First-principles data

[r²SCAN+rVV10] MnSbSe4 (P2/m), at 300 K: κ-weighted median phonon group velocity for transport along the least conductive direction = 1.0 km s⁻¹, median relaxation time of heat-carrying phonons along the lowest-κ direction = 40 ps
[DFT-r2SCAN] Pr2Ta2O7Cl2 (C2/m), at 600 K: κ-weighted median phonon group velocity for transport along the least conductive direction = 1.9 km s⁻¹, median relaxation time of heat-carrying phonons along the lowest-κ direction = 6.7 ps
[r²SCAN+U] CaCrP2O7 (P-1), at 300 K: κ-weighted median phonon group velocity for transport along the least conductive direction = 1.7 km s⁻¹, median relaxation time of heat-carrying phonons along the lowest-κ direction = 4.2 ps
[DFT-r2SCAN] ScSbO4 (Cmmm), at 300 K: κ-weighted median phonon group velocity for transport along the least conductive direction = 2.7 km s⁻¹, median relaxation time of heat-carrying phonons along the lowest-κ direction = 15 ps
[DFT-r2SCAN] CaPdIrO6 (P-31c), at 600 K: κ-weighted median phonon group velocity for transport along the least conductive direction = 1.4 km s⁻¹, median relaxation time of heat-carrying phonons along the lowest-κ direction = 6.5 ps
[DFT-r2SCAN] Ca5Sn2P6 (Pbam), at 300 K: κ-weighted median phonon group velocity for transport along the least conductive direction = 2.2 km s⁻¹, median relaxation time of heat-carrying phonons along the lowest-κ direction = 9.3 ps
[r²SCAN+rVV10] Mn2PS6 (P-31m), at 300 K: median speed of the phonons responsible for heat conduction along the easiest heat-flow direction = 3.1 km s⁻¹, median lifetime of phonons carrying heat along the best-conducting direction = 16 ps
[r²SCAN+rVV10] BiGaTe (Pm), at 600 K: κ-weighted median phonon group velocity for transport along the least conductive direction = 0.81 km s⁻¹, median relaxation time of heat-carrying phonons along the lowest-κ direction = 23 ps
[r²SCAN+U] magnesium manganese orthosilicate olivine, at 600 K: κ-weighted median phonon group velocity for transport along the least conductive direction = 2.4 km s⁻¹, median relaxation time of heat-carrying phonons along the lowest-κ direction = 3.5 ps
[DFT-r2SCAN] ilmenite sodium metaantimonate (R-3), at 300 K: κ-weighted median phonon group velocity for transport along the least conductive direction = 2.0 km s⁻¹, median relaxation time of heat-carrying phonons along the lowest-κ direction = 14 ps
[DFT-r2SCAN] sodium yttrium double sulfate (NaY(SO4)2) (P2_1/m), at 300 K: κ-weighted median phonon group velocity for transport along the least conductive direction = 1.6 km s⁻¹
[r²SCAN+rVV10] KAuS (Cmcm), at 300 K: κ-weighted median phonon group velocity for transport along the least conductive direction = 1.2 km s⁻¹, median relaxation time of heat-carrying phonons along the lowest-κ direction = 12 ps
[r²SCAN+rVV10] CaSn2O3 (Pnma), at 600 K: median speed of the phonons responsible for heat conduction along the easiest heat-flow direction = 1.8 km s⁻¹, median lifetime of phonons carrying heat along the best-conducting direction = 8.8 ps
[r²SCAN+rVV10] Ba5CrN5 (C2/m), at 600 K: median speed of the phonons responsible for heat conduction along the easiest heat-flow direction = 1.9 km s⁻¹, median lifetime of phonons carrying heat along the best-conducting direction = 12 ps
[DFT-r2SCAN] alpha-samarium metaborate, at 300 K: median speed of the phonons responsible for heat conduction along the easiest heat-flow direction = 3.0 km s⁻¹, median lifetime of phonons carrying heat along the best-conducting direction = 1.6 ps
[r²SCAN+U] MgNi4O8 (R-3m), at 600 K: median speed of the phonons responsible for heat conduction along the easiest heat-flow direction = 3.4 km s⁻¹, median lifetime of phonons carrying heat along the best-conducting direction = 7.0 ps
[r²SCAN+rVV10] GeTeSe (P1), at 600 K: median speed of the phonons responsible for heat conduction along the easiest heat-flow direction = 1.4 km s⁻¹, median lifetime of phonons carrying heat along the best-conducting direction = 3.0 ps
[DFT-r2SCAN] SrPtTeO6 (P312), at 300 K: κ-weighted median phonon group velocity for transport along the least conductive direction = 1.4 km s⁻¹, median relaxation time of heat-carrying phonons along the lowest-κ direction = 18 ps
[r²SCAN+rVV10] 2H-moly disulfide (P6_3/mmc), at 300 K: κ-weighted median phonon group velocity for transport along the least conductive direction = 1.4 km s⁻¹, median relaxation time of heat-carrying phonons along the lowest-κ direction = 46 ps
[r²SCAN+rVV10] Hf2Se3S (P-3m1), at 600 K: median speed of the phonons responsible for heat conduction along the easiest heat-flow direction = 2.2 km s⁻¹, median lifetime of phonons carrying heat along the best-conducting direction = 14 ps
[r²SCAN+rVV10] AgIn4AlSe8 (P-42m), at 600 K: κ-weighted median phonon group velocity for transport along the least conductive direction = 1.3 km s⁻¹, median relaxation time of heat-carrying phonons along the lowest-κ direction = 27 ps
[r²SCAN+rVV10] niobium trisulphide-I (P-1), at 600 K: median speed of the phonons responsible for heat conduction along the easiest heat-flow direction = 2.9 km s⁻¹, median lifetime of phonons carrying heat along the best-conducting direction = 7.9 ps
[r²SCAN+U] BaNiTeO6 (P312), at 300 K: median speed of the phonons responsible for heat conduction along the easiest heat-flow direction = 2.0 km s⁻¹, median lifetime of phonons carrying heat along the best-conducting direction = 11 ps
[DFT-r2SCAN] CaIn2S4 (Cccm), at 300 K: κ-weighted median phonon group velocity for transport along the least conductive direction = 1.2 km s⁻¹, median relaxation time of heat-carrying phonons along the lowest-κ direction = 5.1 ps
[r²SCAN+rVV10] 3R-molybdenum(IV) selenide, at 300 K: κ-weighted median phonon group velocity for transport along the least conductive direction = 1.3 km s⁻¹, median relaxation time of heat-carrying phonons along the lowest-κ direction = 110 ps
[r²SCAN+rVV10] CsRbCa2Bi2 (P4mm), at 300 K: κ-weighted median phonon group velocity for transport along the least conductive direction = 0.86 km s⁻¹, median relaxation time of heat-carrying phonons along the lowest-κ direction = 13 ps